Calculated properties

B2 CoFe (space group Pm-3m, #221) was studied in MS2, where its total spin moment equals 4.75 μB per formula unit. W4PCl11 (space group C2/m, #12) was studied in r2SCAN+U+rVV10, where its net magnetic moment equals 0.00 μB per formula unit.